{"compound": "Mg4La2PtAg", "space_group": "Amm2", "system": "(110) surface, 5.8 Å film", "method": "vdW-DF2", "E_vac − EF [eV]": 2.95}
{"compound": "(001)-oriented Hf2Sb surface", "space_group": "I4/mmm", "method": "DFT (r2SCAN)", "E_vac − EF [eV]": 3.33}
{"compound": "(10-13)-oriented LuMg2S3 surface", "space_group": "P-3m1", "method": "DFT (r2SCAN)", "E_vac − EF [eV]": 2.99}
{"compound": "(01-12)-oriented Y2Co3Ni surface", "space_group": "R-3m", "system": "terminated by Y over CoNi", "method": "DFT (r2SCAN)", "E_vac − EF [eV]": 2.74}
{"compound": "(102)-oriented BaPd2Bi surface", "space_group": "Pnma", "method": "DFT (r2SCAN)", "E_vac − EF [eV]": 2.90}
{"compound": "(101)-oriented LaNi4Si2 surface", "space_group": "I4/mcm", "system": "d_slab = 12.8 Å", "method": "HSEsol", "E_vac − EF [eV]": 3.54}
{"compound": "(110)-oriented Sr6Mg23 surface", "space_group": "Fm-3m", "system": "terminated by 2 Sr over a half layer of Mg and 2 Mg", "method": "DFT (r2SCAN)", "E_vac − EF [eV]": 3.07}
{"compound": "TmAl2", "space_group": "Fd-3m", "system": "(111) surface, ending in Tm over Al", "method": "DFT (r2SCAN)", "E_vac − EF [eV]": 3.38}
{"compound": "(116)-oriented YFe2Si2 surface", "space_group": "I4/mmm", "method": "DFT (r2SCAN)", "E_vac − EF [eV]": 3.99}
{"compound": "(110)-oriented VW2Si6 surface", "space_group": "I4/mmm", "system": "d_slab = 4.5 Å", "method": "DFT (PBEsol)", "E_vac − EF [eV]": 4.44}
{"compound": "(110)-oriented NbCoNiAl surface", "space_group": "F-43m", "system": "d_slab = 6.3 Å", "method": "DFT (PBEsol)", "E_vac − EF [eV]": 4.36}
{"compound": "(10-12)-oriented TiBeSi surface", "space_group": "P63/mmc", "method": "DFT (r2SCAN)", "E_vac − EF [eV]": 4.61}
{"compound": "(101)-oriented SrCu4Si3 surface", "space_group": "P4/mmm", "method": "DFT (r2SCAN)", "E_vac − EF [eV]": 2.95}
{"compound": "TiVAl2", "system": "(100)-oriented film, thickness ≈ 8 Å, indexed as {110} in the underlying tetragonal cell, In substituted for the outermost Al", "method": "DFT (r2SCAN)", "remark": "doubtful", "E_vac − EF [eV]": 4.19}
{"compound": "(11-20)-oriented HfZr2MoC4 surface", "space_group": "R3m", "system": "d_slab = 4.8 Å", "method": "DFT (PBEsol)", "E_vac − EF [eV]": 3.72}
{"compound": "(110)-oriented Ni2Zn3Ge surface", "space_group": "Fd-3m", "system": "terminated by a half layer of NiZn2 over Ge", "method": "DFT (r2SCAN)", "E_vac − EF [eV]": 4.57}
{"compound": "UPd2Ge2", "space_group": "I4/mmm", "system": "(103) surface, ending in Pd over Ge", "method": "DFT (r2SCAN)", "E_vac − EF [eV]": 4.20}
{"compound": "(11-20)-oriented CuTiS2 surface", "space_group": "R3m", "method": "DFT (r2SCAN)", "E_vac − EF [eV]": 4.69}
{"compound": "(20-3)-oriented CaW3O9 surface", "space_group": "P21/m", "method": "DFT (r2SCAN)", "E_vac − EF [eV]": 3.80}
{"compound": "Ti2N (dititanium nitride)", "space_group": "Cmcm", "system": "(130) surface", "method": "DFT (r2SCAN)", "E_vac − EF [eV]": 3.35}
{"compound": "(10-11)-oriented Hf2Ta2Al3 surface", "space_group": "P6/mmm", "system": "terminated by 2 Al over Ta", "method": "DFT (r2SCAN)", "E_vac − EF [eV]": 4.33}
{"compound": "(100)-oriented BiReO4 surface", "space_group": "Cmcm", "method": "DFT (r2SCAN)", "E_vac − EF [eV]": 3.50}
{"compound": "(001)-oriented NiCu2Sn4 surface", "space_group": "C2/m", "system": "d_slab = 15.4 Å", "method": "HSE12", "remark": "doubtful", "E_vac − EF [eV]": 4.13}
{"compound": "B2 TiCo", "space_group": "Pm-3m", "system": "(111) surface", "method": "DFT (r2SCAN)", "E_vac − EF [eV]": 3.62}
{"compound": "(101)-oriented Hf2Ni3Si4 surface", "space_group": "Cmce", "system": "terminated by Hf over Si", "method": "DFT (r2SCAN)", "E_vac − EF [eV]": 4.45}
{"compound": "Ba2Ir5B4", "space_group": "Fmmm", "system": "(010) surface", "method": "DFT (r2SCAN)", "E_vac − EF [eV]": 2.27}
{"compound": "(10-11)-oriented Co2Ir3 surface", "space_group": "R-3m", "system": "terminated by Co over Co", "method": "DFT (r2SCAN)", "E_vac − EF [eV]": 4.80}
{"compound": "(041)-oriented TaPtTe5 surface", "space_group": "Cmcm", "system": "terminated by Te over Te, PtTe (out of PtTe2), Ta, Te, Te and Te", "method": "r2SCAN+rVV10", "E_vac − EF [eV]": 4.95}